In$_{4}$AgAuNi$_{2}$ (P2/m) / DFT (PBEsol) / volume of the conventional unit cell 155.1 Å³ / number of atoms in the cell 8